CaGe₄Ir₂Y (space group No. 71) | DFT-r2SCAN | spectral reflectance R(λ) at 450 nm 43 % | spectral reflectance R(λ) at 550 nm 43 % | spectral reflectance R(λ) at 633 nm 47 % | spectral reflectance R(λ) at 650 nm 47 %